{"formula": "wurtzite AlN", "sg": "P63mc", "case": "interstitial As", "xc": "hybrid DFT (HSE06)", "(3+/2+) thermodynamic transition level above the valence band edge [eV]": 2.09, "(3+/2+) thermodynamic transition level below the conduction band edge [eV]": 3.51, "(0/−) thermodynamic transition level above the valence band edge [eV]": 3.37, "(0/−) thermodynamic transition level below the conduction band edge [eV]": 2.23}
{"formula": "Sr(SCN)2", "sg": "C2/c", "case": "N vacancy", "xc": "DD-RSH-CAM", "remark": "further charges may be stable", "(+/0) thermodynamic transition level above the valence band edge [eV]": 2.95, "(+/0) thermodynamic transition level below the conduction band edge [eV]": 3.58, "(0/2−) thermodynamic transition level above the valence band edge [eV]": 4.42, "(0/2−) thermodynamic transition level below the conduction band edge [eV]": 2.10, "(2−/3−) thermodynamic transition level above the valence band edge [eV]": 5.78, "(2−/3−) thermodynamic transition level below the conduction band edge [eV]": 0.74}
{"formula": "CaSeSrTe", "sg": "R3m, no. 160", "case": "missing strontium atom", "xc": "DD-RSH-CAM", "(−/2−) thermodynamic transition level above the valence band edge [eV]": 0.75, "(−/2−) thermodynamic transition level below the conduction band edge [eV]": 2.16}
{"formula": "RbNaZn2P2", "sg": "P-3m1", "case": "Rb vacancy", "xc": "hybrid DFT (HSE06)", "(0/−) thermodynamic transition level above the valence band edge [eV]": 0.04, "(0/−) thermodynamic transition level below the conduction band edge [eV]": 1.57}
{"formula": "LiAlTe2", "sg": "I-42d", "case": "Al on Te's site", "xc": "hybrid DFT (HSE06)", "remark": "further charges may be stable", "(3+/+) thermodynamic transition level above the valence band edge [eV]": 0.47, "(3+/+) thermodynamic transition level below the conduction band edge [eV]": 2.61, "(+/0) thermodynamic transition level above the valence band edge [eV]": 1.51, "(+/0) thermodynamic transition level below the conduction band edge [eV]": 1.57, "(0/−) thermodynamic transition level above the valence band edge [eV]": 2.09, "(0/−) thermodynamic transition level below the conduction band edge [eV]": 0.99}
{"formula": "AgF₆Sb", "sg": "Ia-3, no. 206", "case": "hydrogen interstitial defect", "xc": "hybrid DFT (HSE06)", "(+/−) thermodynamic transition level above the valence band edge [eV]": 2.69, "(+/−) thermodynamic transition level below the conduction band edge [eV]": 1.04}
{"formula": "Al₄O₈Si", "sg": "C2/m, no. 12", "case": "missing aluminum atom, 4i Wyckoff site with reduced coordinates (0.46, 0, 0.28)", "xc": "hybrid DFT (HSE06)", "(2−/3−) thermodynamic transition level above the valence band edge [eV]": 2.62, "(2−/3−) thermodynamic transition level below the conduction band edge [eV]": 4.01}
{"formula": "BaCa₅Te₆", "sg": "C2/m, no. 12", "case": "potassium incorporated on the barium sublattice", "xc": "hybrid DFT (HSE06)", "(0/−) thermodynamic transition level above the valence band edge [eV]": 0.05, "(0/−) thermodynamic transition level below the conduction band edge [eV]": 2.21}
{"formula": "TeZn", "sg": "P6₃mc, no. 186", "case": "zinc on the tellurium site, Wyck. 2b, frac. coords. 1/3 2/3 0.22", "xc": "hybrid DFT (HSE06)", "(−/2−) thermodynamic transition level above the valence band edge [eV]": 1.96, "(−/2−) thermodynamic transition level below the conduction band edge [eV]": 0.37}
{"formula": "amorphous Si4O5N2", "case": "Os on Si's site, mean over sites", "xc": "DFT (r2SCAN)", "remark": "the same calculation in HSE06 failed its lab check in oxides; a learned potential made the glass", "(2+/+) thermodynamic transition level above the valence band edge [eV]": -0.77, "(+/0) thermodynamic transition level above the valence band edge [eV]": 1.03, "(0/−) thermodynamic transition level above the valence band edge [eV]": 2.36, "(−/2−) thermodynamic transition level above the valence band edge [eV]": 3.49}
{"formula": "wurtzite MgTe", "case": "hydrogen interstitial defect", "xc": "r²SCAN+rVV10 with HSE06 band edges", "(+/−) thermodynamic transition level above the valence band edge [eV]": 1.51, "(+/−) thermodynamic transition level below the conduction band edge [eV]": 1.86}
{"formula": "Cd₃Mg₂Se₅", "sg": "I-4m2, no. 119", "case": "hydrogen interstitial defect", "xc": "r²SCAN+rVV10 with HSE06 band edges", "(+/−) thermodynamic transition level above the valence band edge [eV]": 1.66, "(+/−) thermodynamic transition level below the conduction band edge [eV]": 0.60}